ZnBe2Se3 (space group Cc) by r2SCAN+rVV10 -> magnetic moment 0.00 μB per formula unit
MnCoCd₂ (space group P4/mmm, tetragonal) by r2SCAN (remark: another spin order may be lower) -> magnetic moment 5.69 μB per formula unit
WMo₂B₂ (space group P4/mbm, tetragonal) by r2SCAN -> magnetic moment 0.00 μB per formula unit
Sr₂MnB₂O₆ (space group P2₁/c, monoclinic) by r2SCAN -> magnetic moment 0.00 μB per formula unit